{"compound": "tetragonal Sr2Pd3Ga4Ge", "space_group": "P-4m2, #115", "method": "DFT-r2SCAN", "absorptive part of the interband relative permittivity at 0.5 eV": 77, "absorptive part of the interband relative permittivity at 0.75 eV": 53, "absorptive part of the interband relative permittivity at 1 eV": 40, "absorptive part of the interband relative permittivity at 1.25 eV": 27, "absorptive part of the interband relative permittivity at 1.5 eV": 23, "absorptive part of the interband relative permittivity at 2 eV": 16}
{"compound": "tetragonal K2PbP4O12", "space_group": "I-4, #82", "method": "DFT-r2SCAN", "bulk modulus K [GPa]": 29}
{"compound": "monoclinic HgCrF5", "space_group": "C2/c, #15", "method": "r²SCAN+U", "conduction-band effective mass [m_e]": 0.71}
{"compound": "monoclinic Pd2SnGe", "space_group": "P21/c, #14", "method": "DFT-r2SCAN", "11 component of the elastic stiffness tensor in Voigt notation [GPa]": 136, "12 component of the elastic stiffness tensor in Voigt notation [GPa]": 105, "13 component of the elastic stiffness tensor in Voigt notation [GPa]": 117, "22 component of the elastic stiffness tensor in Voigt notation [GPa]": 145, "23 component of the elastic stiffness tensor in Voigt notation [GPa]": 101, "33 component of the elastic stiffness tensor in Voigt notation [GPa]": 170}
{"compound": "MgHfO3", "space_group": "R-3", "method": "DFT-r2SCAN", "frequency of the most intense IR-active phonon [cm⁻¹]": 317, "infrared intensity I_IR of the strongest IR-active phonon [km/mol]": 1543, "total IR intensity [km/mol]": 4163, "max. polar LO freq. [cm⁻¹]": 718}
{"compound": "tetragonal Ba4SnBi", "space_group": "I41/amd, #141", "method": "DFT-r2SCAN", "mean atoms-in-molecules (AIM) basin volume for Ba [Å3]": 37.1, "mean atoms-in-molecules (AIM) basin volume for Sn [Å3]": 76.2, "mean atoms-in-molecules (AIM) basin volume for Bi [Å3]": 71.7}
{"compound": "Sc2Ge0.5Si1.5O7", "space_group": "C2/m, #12", "system": "random substitutional alloy", "method": "DFT-r2SCAN", "ΔH_mix [meV/atom]": 3.0, "regular-solution interaction parameter [eV per shared site]": 0.089, "density ρ [g/cm3]": 3.61, "volume in excess of the Vegard's law prediction [%]": 0.0}
{"compound": "orthorhombic Mg2SiO4 (magnesium orthosilicate)", "space_group": "Cmc21, #36", "system": "at 20 GPa", "method": "DFT-PBEsol", "wavenumber of the lowest-lying optical phonon at the Brillouin zone centre (negative if imaginary) [cm⁻¹]": 114.0, "direction-averaged optical dielectric constant": 3.242, "directionally averaged long-wavelength refractive index": 1.801, "observed": "Mg2SiO4 (olivine) at ambient pressure: refractive index = 1.651 (at 589 nm, mean index)"}